Computed values

Mg<sub>2</sub>GaVO<sub>6</sub> in #146, cell parameters taken from Mg<sub>2</sub>InVO<sub>6</sub>; DFT (PBEsol); direction-averaged hole mass m<sub>h</sub> (harmonic mean): 1.427 m_e